DFT results

| Crystal | Symmetry | Case | Functional | Remark | Result |
|---|---|---|---|---|---|
| Li8OBr3Cl3 | R-3m, No. 166 | - | DFT-r2SCAN | - | energy above hull 36 meV/atom; cohesive energy 3.44 eV/atom; density 2.52 g/cm³ |
| AuSmSb2 | P4/nmm, No. 129 | - | r2SCAN+rVV10 | 4f moments left out | net moment 0.0 μB/atom |
| C3Se2Cl4 | P2_1/m, No. 11 | - | DFT-HSE06 | - | calculated least direct gap 2.62 eV; calculated band gap with spin-orbit coupling 2.51 eV |
| GaYTe2 | R-3m, No. 166 | - | r2SCAN+rVV10 | - | interband ε2 (0.5 eV) 0.00; interband ε2 (0.75 eV) 0.00; interband ε2 (1 eV) 0.04; interband ε2 (1.25 eV) 0.14; interband ε2 (1.5 eV) 0.23; interband ε2 (2 eV) 3.1 |
| La4SbTe3 | Cmmm | - | r2SCAN+rVV10 | - | states at the Fermi level 0.54 per eV per atom |
| ZnAu3Ca2Si4 | P-4m2, No. 115 | - | DFT-r2SCAN | - | electrons per atom (filled shells, Au 5d) 9.6; band centre from the Fermi level (filled shells, Au 5d) -5.83 eV; electrons per atom (filled shells, Zn 3d) 10; band centre from the Fermi level (filled shells, Zn 3d) -7.68 eV; electrons per atom (filled shells, Si 3p) 3.4; band centre from the Fermi level (filled shells, Si 3p) -3.55 eV |
| MgBa2Se2Cl2 | I4/mmm, No. 139 | using the Ba2MgS2Cl2 cell parameters | evGW0@r2SCAN | - | calculated band gap 3.2 eV |
| SnAg2BaSe2S2 | C2, No. 5 | - | r2SCAN + spin-orbit coupling | - | valence spin splitting 0.00 meV; conduction spin splitting 0.00 meV; conduction spin splitting coefficient α 0.17 eV Å |